First-principles data

Formula & Symmetry & Method & Lowest optical phonon frequency at Γ (imaginary shown as negative) [1/cm] \\
\hline
WC-type MoN & P-6m2 & PET-MAD-S 1.6 (machine-learned potential) & 302.6 \\
Ca2ZnP2 & I4/mmm & PBEsol+D3 & 40.16 \\